PBE run on AlBN2 (No. 8), biaxial ε∥ = +1%, (001) plane finished: static dielectric constant ε0 = 11.2
r2SCAN run on TlBa2TeO6 (R-3) finished: volume per atom = 15.8 Å³/atom
r2SCAN+rVV10 run on CsHgCl3 (No. 154) finished: formation enthalpy = -1.50 eV per atom
SevenNet-0 (machine-learned potential) run on TaW2MoC4 (No. 25) finished: lowest optical phonon frequency at Γ (imaginary shown as negative) = 71.61 cm-1
PBE run on HgZnS2 (No. 156) finished: harmonic mean of the directional hole effective masses = 0.263 m_0
r2SCAN run on TaW4SiB2 (No. 140) finished: density = 15.62 g/cm3, E_hull (compound itself excluded from the hull) = 30 meV per atom, cohesive energy Ec = 7.47 eV per atom, electronic DOS g(EF) = 0.47 per eV per atom
r2SCAN+U run on Li3Mn2O5 (No. 2) finished: density = 4.09 g/cm3
r2SCAN run on Na2AgSbS4 (No. 82) finished: computed energy gap = 1.79 eV
PBEsol run on GaInBP3 (No. 156) finished: lowest optical phonon frequency at Γ (imaginary shown as negative) = 55.68 cm-1, direction-averaged lattice contribution to the thermal conductivity at 300 K = 9.158 W/m-K, 300 K lattice thermal conductivity (LTC) transverse to the c axis = 9.274 W/m-K, c-axis lattice thermal conductivity at 300 K = 8.926 W/m-K, isotopically pure lattice thermal conductivity κ_pure at 300 K, averaged over x, y and z = 9.271 W/m-K
PBE run on YBe4AlO7 (No. 216) finished: density = 4.07 g/cm3, E_hull (compound itself excluded from the hull) = 61 meV per atom, cohesive energy Ec = 6.31 eV per atom
r2SCAN+D3(BJ) run on GaAlAs2 (Cm) finished: harmonic mean of the directional hole effective masses = 0.244 m_0
r2SCAN+rVV10 run on CaBi2IBr3 (No. 11) finished: density = 5.36 g/cm3, E_hull (compound itself excluded from the hull) = 31 meV per atom, cohesive energy Ec = 3.09 eV per atom